Simulation summary

Cu₂CdGeSeS₃ (space group Cm, no. 8)
functional: r2SCAN with spin–orbit coupling
remark: The undoped crystal's own electrons and holes change the coefficient by 10 μV/K or more up to 10¹⁸ per cm³ at 600 K and up to 10¹⁹ at 900 K, and the second set's often at heavier doping and lower temperature too. Those values, of which some even have their sign reversed, hang on the gap, and on giving electrons and holes the same relaxation time. r2SCAN usually makes a gap too narrow. HSE06 gives these bands a gap of 1.40 eV
undoped Seebeck coefficient with scattering by density of states (600 K): -472 μV/K
undoped Seebeck coefficient with scattering by density of states (900 K): -297 μV/K

Im-3m W(110) on P21/c Ba3As14(011)
functional: r2SCAN+rVV10
remark: this method failed a lab check: work of separation
work of separation: 2.58 J/m²

inverse spinel zinc orthostannate (space group Imma, no. 74), electrons as charge carriers
functional: HSE06 with spin–orbit coupling
Seebeck coefficient at 900 K (doping 1e+18 per cm³): -465 μV/K
Seebeck coefficient at 900 K (doping 1e+19 per cm³): -271 μV/K
Seebeck coefficient at 900 K (doping 1e+20 per cm³): -106 μV/K

Hg8S7Se (space group P3m1)
functional: Stillinger-Weber (force field)
shear modulus (Hill average): 23.43 GPa
Young's modulus (Hill average): 62.87 GPa
elastic constant C11: 99.31 GPa
elastic constant C12: 52.15 GPa
elastic constant C13: 47.16 GPa
elastic constant C33: 103.9 GPa

CoCuPd₈ (space group Cmmm, no. 65), at 9 GPa
functional: EAM (force field)
lowest optical phonon at the zone centre (negative if imaginary): 93.70 cm⁻¹

Pd₇As₂Se₂ (space group C2/m, no. 12)
functional: r²SCAN
colour CIELAB (L*): 77
colour CIELAB (a*): 2
colour CIELAB (b*): 4
colour CIELAB (C*): 5

La2NiZrS5 (space group Cmc21)
functional: r²SCAN
electrons per atom (filled shells, La 5d): 1.8
electrons per atom (filled shells, La 4f): 0.2
band centre from the Fermi level (filled shells, La 4f): -2.71 eV
electrons per atom (filled shells, Ni 3d): 8.8
band centre from the Fermi level (filled shells, Ni 3d): -1.63 eV
electrons per atom (filled shells, Zr 4d): 2.8

Sc₄RhPt₂Zn (space group R-3m, no. 166)
functional: r²SCAN
nearest neighbours (Sc–Rh): 2.79 Å
nearest neighbours (Sc–Pt): 2.81 Å
nearest neighbours (Sc–Zn): 2.85 Å

Ti₅CN₄ (space group R-3m, no. 166)
functional: r²SCAN
highest phonon frequency: 702 cm-1
mean phonon frequency: 404 cm-1
Debye temperature of the mean phonon frequency: 776 K
widest phonon gap: 108 cm-1
zero point energy: 75.2 meV/atom
isochoric specific heat at 298 K: 0.587 J/(g K)

CBrN (space group Pmmn)
functional: vdW-DF3-opt1
formation energy: 0.38 eV per atom
expt.: formation enthalpy = 33.58 kcal/mol (298 K)

Sr₂SmSbO₆ (space group P2₁/c, no. 14), O-site N, Wyckoff position 4e at (0.27, 0.69, 0.04)
functional: DD-RSH-CAM
remark: further charges may be stable; 4f levels left out
transition level above valence band (0/-1): 3.68 eV
transition level below conduction band (0/-1): 3.48 eV

I4/mmm Ba4Sb2O(001) on Fm-3m BaO(100)
functional: r2SCAN+rVV10 with HSE06 band edges
valence offset (film less substrate): 2.58 eV
conduction offset (film less substrate): 0.312 eV